crystal & symmetry & system & theory & remark & result \\
\hline
CaSO3 & P21/c & at 300 K & DFT-r2SCAN & - & median free path (heat carriers) 12 nm; median speed (heat carriers) 3.1 km/s; median lifetime (heat carriers) 4.0 ps \\
orthorhombic MgHg$_{3}$CdSe$_{5}$ & Imm2 & at 4.5 GPa & EV93 & - & median energy of the optical transitions 4.429 eV \\
rhombohedral Ag$_{2}$GeTeO$_{6}$ & R3 & - & DFT-r2SCAN & - & nearest neighbours (Ge–O) 1.89 Å; nearest neighbours (Te–O) 1.93 Å; nearest neighbours (Ag–O) 2.38 Å \\
monoclinic EuPS$_{3}$ & P2$_{1}$/c & at 600 K & DFT-r2SCAN & - & lattice thermal conductivity 0.86 W/(m K); isotopically pure lattice thermal conductivity 0.86 W/(m K); lattice thermal conductivity in 100 nm grains 0.67 W/(m K); lattice thermal diffusivity 0.51 mm²/s; isochoric heat capacity 1.70 MJ/(m³ K); heat capacity weighted anharmonic linewidth percent of frequency 5.3 \\
tetragonal Fe$_{2}$MgY & P4/nmm & - & DFT-r2SCAN & the magnetic order is undecided & net moment 1.33 μB per atom \\
HoAlO3 & Pnma & - & DFT-r2SCAN & - & mean Bader charge (Ho) 2.20 e; mean Bader charge (Al) 2.59 e; mean Bader charge (O) -1.60 e \\
monoclinic CdAg$_{2}$SiSeS$_{3}$ & Cm & - & r²SCAN + spin-orbit coupling & The undoped crystal's own electrons and holes change the coefficient by 10 μV/K or more up to 10¹⁸ per cm³ at 900 K, and the second set's often at heavier doping and lower temperature too. Those values hang on the gap, and on giving electrons and holes the same relaxation time. r2SCAN usually makes a gap too narrow. HSE06 gives these bands a gap of 1.85 eV & undoped Seebeck coefficient with scattering by density of states (900 K) -661 μV/K \\
orthorhombic Au$_{4}$VSb$_{3}$ & Cmmm & - & r²SCAN+rVV10 & - & largest atomic moment 1.62 μB; magnetisation 0.00 T; size of the spin polarisation at Fermi level 0.00 %; lead of parallel spins over the best other order -134.1 meV per magnetic atom \\
orthorhombic LaBa$_{2}$F$_{6}$ & Immm & at 300 K & DFT-r2SCAN & - & frequency below which heat is carried in 100 nm grains (50%) 56 cm-1; frequency below which heat is carried in 100 nm grains (90%) 131 cm-1 \\
tetragonal ZnAu$_{5}$Sb & P4/mmm & - & DFT-r2SCAN & - & resistivity times mean free path along worst axis 10.9 ×10⁻¹⁶ Ω m² \\
orthorhombic In$_{5}$CdFe & Ama2 & - & DFT (LDA) & - & density of states within about 0.4 eV of the Fermi level 0.653 states/eV per atom; spin polarisation near the Fermi level -32.89 %; largest spin moment on one atom 2.260 μB \\
orthorhombic MoNbN$_{2}$ & Pnnm & - & PET-MAD-S 1.6 (machine-learned potential) & - & bulk modulus 295 GPa \\
tetragonal ZnRb$_{2}$GeSe$_{4}$ & P4$_{2}$/mcm & - & DFT (LDA) & doubtful: it includes the strain energy of another functional's geometry & energy relative to the I-42m order 105.9 meV/atom \\
tetragonal silicon disulfide & - & - & DFT-r2SCAN & - & rms displacement at 298 K (Si, c) 0.094 Å; rms displacement at 298 K (Si, perpendicular to c) 0.095 Å; rms displacement at 298 K (S, c) 0.119 Å; rms displacement at 298 K (S, perpendicular to c) 0.105 Å \\
monoclinic C$_{4}$H$_{14}$F$_{2}$CoN$_{2}$O$_{6}$ & P2$_{1}$/c & - & DFT-PBEsol & - & volume 8.2 Å³ per atom \\
orthorhombic Cr$_{3}$C$_{2}$ (chrome carbide) & Cmcm & - & DFT-HSE06 & - & density of states within about 0.2 eV of the Fermi level 0.406 states/eV per atom \\
orthorhombic NpAgYS$_{4}$ & Imma & - & r²SCAN+rVV10 & - & net moment 0.00 μB per atom \\
LiInP2Se6 & C2 & - & r²SCAN+rVV10 & - & quadrupole coupling size (In) 26.8 MHz; highest NQR line (In) 4.46 MHz; field gradient Vzz (P) -0.058 ×10²¹ V/m²; field gradient's asymmetry (P) 0.36 \\
tetragonal WU$_{2}$ & I4/mmm & - & HSE12s & - & theoretical band gap 0.00 eV \\
Sr2RhZn & Amm2 & - & DFT-r2SCAN & - & mean Bader basin volume (Sr) 22.8 Å³; mean Bader basin volume (Rh) 38.0 Å³; mean Bader basin volume (Zn) 29.8 Å³ \\
hexagonal Al$_{3}$Ag$_{6}$La$_{2}$ & P$\bar{6}$2m & - & DFT-r2SCAN & - & mean Bader basin volume (La) 23.8 Å³; mean Bader basin volume (Ag) 24.7 Å³; mean Bader basin volume (Al) 14.4 Å³ \\
trigonal MoNaCsBr$_{6}$ & P312 & - & r²SCAN+U+rVV10 & - & hole mass (in the ab plane) 4.3 m_e; hole mass (along c) 5.4 m_e \\
W3Mo2Ge2Si8 & C2/m & (001) surface, 11.4 Å film & DFT (LDA) & - & theoretical band gap 0.00 eV \\
monoclinic Al$_{7}$BN$_{8}$ & Cm & - & DFT-r2SCAN & - & energy above hull 136 meV/atom; cohesive energy 5.82 eV/atom; density 3.30 g/cm³ \\